First-principles data

Cu3FeZr4 (#123) / DFT (LDA) / net moment 0.50 μB per formula unit
BiYMn2O6 (#146) / PBEsol+U / net moment 8.0 μB per formula unit
TcMnCa2O6 (#14) / DFT-r2SCAN / net moment 0.00 μB per formula unit
InCo3BiS2 (R-3m) / DFT-PBEsol (remark: another spin order may be lower) / net moment 0.82 μB per formula unit